HSE06 hybrid DFT gives TiSi₅O₁₂ [C2, monoclinic] a calculated VBM–CBM gap of 6.36 eV.